DFT results

Fr₂LiAmBr₆ [Fm3̄m, #225] by HSE → calculated band gap 2.41 eV
Ba₃PbSn₂O₉ [P3̄m1, #164] by SevenNet-0 (machine-learned potential) → lowest optical phonon at the zone centre (negative if imaginary) 59.61 cm⁻¹
La₂NiRhO₆ [C2/m, #12] by HSE → calculated band gap 1.37 eV
K2UO2Se2 [C2/m] by r²SCAN → mean Bader basin volume (K) 21.2 Å³, mean Bader basin volume (U) 17.2 Å³, mean Bader basin volume (O) 17.2 Å³, mean Bader basin volume (Se) 40.2 Å³
YPd₈P₂ [C2/m, #12] by r²SCAN → absorption of a small sphere in water (400 to 700 nm) 19 μm²/μm³, absorption of a small sphere in water (700 to 1350 nm) 4.7 μm²/μm³
half-Heusler HfPdSn, hole transport by HSE06 + SOC → Seebeck coefficient at 300 K (doping 1e+18 per cm³) 567 μV/K, Seebeck coefficient at 300 K (doping 1e+19 per cm³) 369 μV/K, Seebeck coefficient at 300 K (doping 1e+20 per cm³) 180 μV/K, Seebeck coefficient at 300 K (doping 1e+21 per cm³) 46 μV/K
AgZn₂GaSe₄ [I4̄2m, #121], nitrogen at the selenium position (N(Se)), in the growth environment that most promotes this defect by r²SCAN with HSE06 band edges (remark: further charges may be stable) → formation energy with Fermi level in mid gap 2.76 eV
C₂₈H₃₄N₄O₂ [P1̄, #2] by r²SCAN+rVV10 shifted to the HSE06 gap → refractive index at 589 nm (at 38° from c) 1.65, refractive index at 589 nm (at 10° from a) 1.84, refractive index at 589 nm (at 29° from b) 2.36